Formula, Symmetry, System, Method, Result
Sc2Te3, P21/m, -, DFT-PBEsol, Hill-averaged shear modulus G_H 21.09 GPa; Young's modulus (Voigt–Reuss–Hill average) 52.64 GPa; Poisson's ratio (Hill) 0.248; longitudinal sound velocity v_l (polycrystalline) 3.396 km/s; v_t (polycrystal) 1.965 km/s; θ_D from elastic constants 212.0 K
CaGa2S4, Fddd, -, DFT-r2SCAN, shear modulus 27.1 GPa; Young modulus 68.2 GPa; Poisson ratio 0.26; calculated density 3.31 g/cc; bulk modulus 45.7 GPa; universal elastic anisotropy index 0.83
Y₂TaPt₄Ga₃, "P4̄m2, tetragonal", -, DFT-r2SCAN, net spin moment 0.06 μB/atom
TiNbPdAl, "P4mm, tetragonal", -, DFT-r2SCAN, d_NN(Pd–Al) 2.60 Å; d_NN(Ti–Pd) 2.81 Å; d_NN(Nb–Al) 2.85 Å
La₂ScCrS₆, "P2₁/c, monoclinic", at T = 300 K, DFT-r2SCAN, 50% thermal conductivity accumulation frequency 47 cm⁻¹; 90% thermal conductivity accumulation frequency 182 cm⁻¹
MnCo₂Ga₄, "P4/mmm, tetragonal", -, DFT-r2SCAN, single-crystal elastic constant C11 227 GPa; single-crystal elastic constant C12 23.2 GPa; single-crystal elastic constant C13 80.8 GPa; single-crystal elastic constant C33 167 GPa; single-crystal elastic constant C44 97.3 GPa; single-crystal elastic constant C66 31.9 GPa
Y₆Ir₂Ga, "Immm, orthorhombic", -, DFT-r2SCAN, "4d-projected electron count per Y site in the occupied bands 2.0; yttrium 4d band centre (filled states only, Fermi level at zero) -1.79 eV; 5d-projected electron count per Ir site in the occupied bands 8.1; iridium 5d band centre (filled states only, Fermi level at zero) -2.80 eV; 4s-projected electron count per Ga site in the occupied bands 1.2; gallium 4s band centre (filled states only, Fermi level at zero) -6.10 eV"
MgSnAs₂, "P4̄m2, tetragonal", -, r2SCAN+rVV10, compression modulus 56 GPa